Simulation summary

Formula & Symmetry & Method & Remark & Result \\
\hline
CoPt$_{2}$Si$_{6}$ & I4/mmm, tetragonal & PBEsol & - & cell volume V 265.6 Å³; number of formula units Z 2 \\
In$_{4}$Al$_{4}$SbAs$_{7}$ & P2, monoclinic & r2SCAN+rVV10 & - & cell volume V (16 atoms) 415.0 Å³ \\
YAlC & Cmcm & r2SCAN+rVV10 & - & cell volume V 195.2 Å³; number of formula units Z 4 \\
SnSi$_{6}$C & Cm, monoclinic & PBEsol & - & cell volume V 293.5 Å³; number of atoms in the cell 16 \\
Sc6Os3RuAu2 & I4mm & r²SCAN & - & cell volume V (24 atoms) 414.7 Å³ \\
WGeSi & Cm, monoclinic & PBEsol & - & cell volume V (Z = 6) 255.0 Å³ \\
NiAs2O6 & P-31m & SevenNet-0 (machine-learned potential) & - & cell volume V 92.19 Å³; number of formula units Z 1; volume per atom 10.24 Å³ \\
SrTh2I6 & C2/m & r2SCAN+rVV10 & - & cell volume V (Z = 2) 717.1 Å³ \\
CrF2 & P21/c & PBE+D3 & D3 may have made this false & cell volume V (Z = 2) 79.44 Å³; volume per atom 13.24 Å³ \\
Nb$_{5}$Se$_{6}$S$_{4}$ & P-6m2, hexagonal & PBE & - & cell volume V 352.2 Å³; number of formula units Z 1; volume per atom 23.48 Å³ \\
Fe2Pd5Pt & I4/mmm & r²SCAN & - & cell volume V (16 atoms) 230.8 Å³ \\
Bi$_{2}$GeTeO$_{8}$ & P-1, triclinic & PBEsol & - & cell volume V (Z = 1) 146.9 Å³ \\
Cu$_{2}$ZnSiSe$_{2}$S$_{2}$ & P-4c2, tetragonal & r2SCANh & - & cell volume V 622.4 Å³; number of atoms in the cell 32 \\
V$_{3}$Mo$_{3}$Pd$_{2}$ & R32, rhombohedral & r²SCAN & - & cell volume V (hexagonal axes) 349.0 Å³; number of formula units Z 3 \\
NiF$_{3}$ & Fm-3m, cubic & r2SCAN+U & - & cell volume V (32 atoms) 413.8 Å³ \\
InGa2Al & R-3m & HSE06 & - & cell volume V (hexagonal axes) 241.8 Å³; number of atoms in the cell 12 \\
K$_{2}$SrZrSe$_{4}$ & P2/m, monoclinic & r2SCAN+rVV10 & - & cell volume V (Z = 1) 231.5 Å³ \\
In$_{2}$AsP & P-4m2, tetragonal & revPBE & - & cell volume V (4 atoms) 114.6 Å³ \\
TaNbInC & P-3m1, trigonal & PBEsol & - & cell volume V (8 atoms) 123.1 Å³; volume per atom 15.38 Å³ \\
In$_{3}$GaSb$_{4}$ & P-43m, cubic & revTPSS & - & cell volume V 267.9 Å³; number of formula units Z 1 \\
AlTeSe & P1 & PBEsol & - & cell volume V (6 atoms) 144.9 Å³; volume per atom 24.15 Å³ \\
LiGaS2 & I-42d & PET-MAD-S 1.6+D3(BJ) (machine-learned potential) & - & cell volume V 313.3 Å³; number of atoms in the cell 16; volume per atom 19.58 Å³ \\
IrZnB & P2$_{1}$/m, monoclinic & r²SCAN & - & cell volume V (Z = 2) 71.22 Å³ \\
LiAl(CN2)2 & Pbcn & r2SCAN+D4 & - & cell volume V 312.0 Å³; number of atoms in the cell 32 \\